Calculated properties

Compound  Space group  System  Functional  Result
CsPd5BiS2  P4/mmm  -  r2SCAN+rVV10  largest principal value of the plasma frequency tensor 4.39 eV; range of the plasma energy ħω_p over all directions (highest minus lowest) 3.62 eV
ordered Hf0.5Ti0.5Cl  R3m  wavelength: 633, thickness: 10  DFT (r2SCAN)  flat-surface absorptance averaged over the solar spectrum 64 %; T_vis (daylight, 10 nm thick film) 35 %; bandwidth of hyperbolic dispersion 0.00 eV; reflectance difference between polarizations at 633 nm 2 points
RbScTe2  R-3m  -  DFT-PBE  E_form -1.24 eV/atom
In2GaN3  P-3m1  biaxially strained by +2% in the (0001) plane  DFT-PBEsol  ε_⊥ (normal to the (0001) plane) -0.979 %